Task: estimate the r²SCAN result for MgAlF5 in C2/c.
Answer: volume of the unit cell (28 atoms) 306.9 Å³

Task: estimate the PW91 result for Li3Pb intermetallic in Fm-3m.
Answer: volume of the conventional unit cell (16 atoms) 300.8 Å³

Task: estimate the r2SCAN+rVV10 result for pyrargyrite Ag3SbS3 in R3c.
Answer: unit cell volume (hexagonal axes) 921.9 Å³, number of formula units Z 6 and volume per atom 21.95 Å³

Task: estimate the r²SCAN result for Y3ZrAg2 intermetallic in P4/mmm.
Answer: unit cell volume (6 atoms) 151.3 Å³

Q: What does SevenNet-0 (machine-learned potential) give for InGaSeTe in Fmmm?
A: The cell volume V (32 atoms) is 944.7 Å³.

Q: What does r²SCAN give for Zr2CuAl8 intermetallic in P4/mmm?
A: The volume of the conventional unit cell (11 atoms) is 184.1 Å³ and the volume per atom is 16.74 Å³.

Q: What does r²SCAN give for Li4O (lithium oxide) in P6/mmm?
A: The unit-cell volume is 67.30 Å³, the number of atoms in the cell is 5 and the volume per atom is 13.46 Å³.

Task: estimate the r²SCAN result for Lu3TeSe2H3 in R32.
Answer: unit cell volume (hexagonal axes) 447.2 Å³ and number of formula units Z 3

Task: estimate the r2SCAN+rVV10 result for Zr3NbSe8 in R-3m.
Answer: unit-cell volume (hexagonal axes) 911.5 Å³ and number of atoms in the cell 36

Task: estimate the LDA result for L12 TaIr3 in Pm-3m.
Answer: unit-cell volume 57.33 Å³ and number of formula units Z 1

Task: estimate the GGA-PBEsol result for TaNi2 in Cmmm.
Answer: unit-cell volume (Z = 4) 152.4 Å³ and volume per atom 12.70 Å³

Task: estimate the LDA result for ZrNb2MoS8 (zirconium niobium molybdenum sulfide) in P3m1 (remark: doubtful).
Answer: unit cell volume 223.0 Å³ and number of atoms in the cell 12

Task: estimate the r2SCAN+rVV10 result for AuInS2 in R-3m.
Answer: cell volume (hexagonal axes) 281.6 Å³ and number of atoms in the cell 12

Q: What does rigid-ion Morse (force field) give for Al4SnO8 (aluminum tin oxide) in C2/m?
A: The cell volume is 265.3 Å³ and the number of formula units Z is 2.

Q: What does OFR2 give for Ag2AlGaS4 (silver aluminum gallium sulfide) in I-4?
A: The cell volume (16 atoms) is 335.4 Å³ and the volume per atom is 20.96 Å³.

Task: estimate the r²SCAN result for SrCu6Ga6 in Immm.
Answer: unit cell volume 386.1 Å³ and number of formula units Z 2

Task: estimate the r2SCAN+rVV10 result for K2Ti3O7 (potassium titanium oxide) in P2_1/m.
Answer: volume of the unit cell (Z = 2) 316.6 Å³

Q: What does GGA-PBEsol give for V5PtC2 (vanadium platinum carbide) in Immm?
A: The unit cell volume (16 atoms) is 179.3 Å³.

Task: estimate the GGA-PBEsol result for Nb4TaN5 in I4/mmm.
Answer: cell volume V 210.5 Å³, number of formula units Z 2 and volume per atom 10.52 Å³

Task: estimate the GGA-PBEsol result for HfNbC2 (hafnium niobium carbide) in P4/mmm.
Answer: unit cell volume (4 atoms) 46.26 Å³ and volume per atom 11.57 Å³

Q: What does PET-MAD-S 1.6 (machine-learned potential) give for GaSb in I-4m2?
A: The volume of the unit cell (4 atoms) is 93.75 Å³.

Task: estimate the SevenNet-0 (machine-learned potential) result for Sr2CaAl7 intermetallic in P-4m2.
Answer: unit cell volume (Z = 1) 247.1 Å³

Q: What does r²SCAN give for SrCaTi2O6 (strontium calcium titanium oxide) in P4/mmm?
A: The volume of the conventional unit cell is 116.8 Å³ and the number of atoms in the cell is 10.

Q: What does GGA-PBEsol give for BaLa2ZnO5 in I4/mcm?
A: The volume of the unit cell (36 atoms) is 538.2 Å³.

Task: estimate the r2SCAN+rVV10 result for Rb2MnF5 (rubidium manganese fluoride) in P4/mmm.
Answer: conventional cell volume 145.9 Å³ and number of formula units Z 1

Task: estimate the optB88-vdW result for W2Se3S in Cm.
Answer: conventional cell volume 248.4 Å³ and number of atoms in the cell 12

Q: What does r2SCANh give for BaZnO2 (barium zinc oxide) in Pnma?
A: The volume of the conventional unit cell (Z = 4) is 252.3 Å³.

Task: estimate the r2SCAN+rVV10 result for Nb3VSe6 (niobium vanadium selenide) in P6_322.
Answer: unit cell volume (Z = 2) 400.0 Å³

Q: What does r2SCAN+D3(BJ) give for B2 CdAg?
A: The unit cell volume (2 atoms) is 36.50 Å³ and the volume per atom is 18.25 Å³.

Q: What does r2SCAN+U give for Co2RuO4 (cobalt ruthenium oxide) in Imma?
A: The unit cell volume is 304.4 Å³ and the number of formula units Z is 4.

Q: What does r²SCAN give for Rb3CuO3 in P-62m?
A: The unit cell volume (7 atoms) is 145.5 Å³.

Task: estimate the AM05 result for rock-salt NbC.
Answer: conventional cell volume (Z = 4) 87.55 Å³ and volume per atom 10.94 Å³